[r²SCAN] MoNb2Ru3 (P4/mmm): D_calc = 10.51 g/cm3, mean nearest-neighbor separation = 2.712 angstrom, unit-cell parameter a = 2.956 angstrom, c-axis lattice parameter = 10.58 angstrom, ⟨d⟩ from the Mo site to its 8 NNs = 2.690 angstrom
[r²SCAN] orthorhombic MnFe5Al6 (Cmmm), (010) slab, outermost layer Fe2Al2, subsurface MnFeAl2: surface energy per unit area = 1.94 J/m2